[r2SCAN+U] Mn3K4O8 (space group Pn-3m) (remark: the magnetic order is undecided): net magnetic moment μ = 0.2 μB/atom
[HSE] Na2S4O6·2H2O (space group C2): computed bandgap = 4.9 eV
[r²SCAN] hcp magnesium (space group P63/mmc): bulk modulus B = 40 GPa; vs expt.: bulk modulus = 34.6 GPa (single crystal, from single-crystal elastic constants)
[GGA-PBEsol] B2AsSb (space group R3m), +1.5% uniaxial strain along [0001]: lattice parameter a = 3.534 angstrom, unit-cell parameter c = 17.63 angstrom, crystal density = 5.703 g/cm3, average nearest-neighbour interatomic distance = 2.124 angstrom, shortest B–neighbor distance in the first coordination shell = 2.071 angstrom, maximum first-shell B–neighbour separation r_max = 2.298 angstrom